Simulation summary

formula & symmetry & theory & result \\
\hline
Ca3Mg2Ag & P4/mmm, No. 123 & PET-OMat-S (machine-learned potential) & cell volume 175.8 Å³; number of atoms in the cell 6; volume per atom 29.30 Å³ \\
TaPd5 & P2/m, No. 10 & r2SCAN meta-GGA & cell volume 90.99 Å³; number of formula units Z 1 \\